First-principles data

Formula; Symmetry; Theory; Average unscreened plasma frequency [eV]
Ga4Ni3Rh; No. 123; r2SCAN, from the Fermi surface; 5.46
Cu2GaHf; No. 225; r2SCAN, from the Fermi surface; 5.97
Ti6In2N; I4/mmm; r2SCAN, from the Fermi surface; 2.16
La3Ge5; P-62m; r2SCAN, from the Fermi surface; 2.75
Nb3C2; P-3m1; r2SCAN+rVV10, from the Fermi surface; 4.28
In4Se3S2; C2/m; r2SCAN+rVV10, from the Fermi surface; 3.70
AuMg2Pd3; No. 123; r2SCAN, from the Fermi surface; 5.35
MoNb3; No. 221; r2SCAN, from the Fermi surface; 7.14
CsP2Ru2; No. 139; r2SCAN, from the Fermi surface; 3.13
Mo4Si3V; No. 140; r2SCAN, from the Fermi surface; 3.03
β-brass (CuZn); -; r2SCAN+rVV10, from the Fermi surface; 9.97